Computed values

r2SCAN run on chalcopyrite GaAlAs2 in I-42d finished: electron effective mass in the ab plane = 0.34 m0, electron effective mass along c = 0.35 m0
r2SCAN run on ZrAu5 in C2/m finished: unscreened Drude plasma energy = 4.76 eV, smallest principal Drude plasma energy ħω_p = 4.17 eV, lowest volume plasmon energy E_p = 10.69 eV, total solar absorptance of an opaque surface = 44 %, visible light transmittance of a 10 nm film = 29 %, spectral extent of optical hyperbolicity = 0.00 eV